Q: What does a photovoltaic cell's simulation (drift-diffusion, with HSE06's gap and AMSET on r²SCAN's bands) give for Sr5Bi2Te2S6 (P-3m1, trigonal)?
A: The solar cell efficiency is 2.24 %, the fill factor (FF) under sunlight is 46 %, the short-circuit current per unit incident power under solar illumination is 330 mA/W and the open-circuit voltage under solar illumination is 0.15 V.